NaCl-type NpTe
functional: LDA
volume of the conventional unit cell: 218.9 Å³
number of formula units Z: 4

Ga4AsSb3 (Pmm2)
functional: optB88-vdW
cell volume: 226.0 Å³
number of atoms in the cell: 8

triclinic Zn4SeS3F4 (P1, No. 1)
functional: r2SCAN
cell volume (12 atoms): 240.8 Å³

MgCu2-type ZrW2
functional: r2SCAN
unit-cell volume (Z = 8): 444.2 Å³

orthorhombic InGa2P3 (Imm2, No. 44)
functional: GFN1-xTB (tight binding)
cell volume (12 atoms): 280.6 Å³

tetragonal NbRh8 (I4/mmm, No. 139)
functional: PET-OMat-S (machine-learned potential)
volume of the conventional unit cell: 260.0 Å³
number of formula units Z: 2
volume per atom: 14.45 Å³

tetragonal Cu6MgGe (P4/mmm, No. 123)
functional: PBEsol
unit cell volume: 99.81 Å³
number of atoms in the cell: 8
volume per atom: 12.48 Å³

tetragonal Ca3PVO7 (I4mm, No. 107)
functional: PBE
unit cell volume: 272.3 Å³
number of atoms in the cell: 24

orthorhombic Ti3Co2NiSi3 (Amm2, No. 38)
functional: PBE
volume of the conventional unit cell: 234.9 Å³
number of atoms in the cell: 18
volume per atom: 13.05 Å³

hexagonal ZrTi2 (P6/mmm, No. 191)
functional: PBEsol
unit cell volume: 55.77 Å³
number of formula units Z: 1
volume per atom: 18.59 Å³

Sc4Zr7Pb2B20 (P-6m2)
functional: r2SCAN
cell volume: 383.1 Å³
number of formula units Z: 1
volume per atom: 11.61 Å³

AuSn8Sb (C222)
functional: PBE
cell volume: 566.5 Å³
number of formula units Z: 2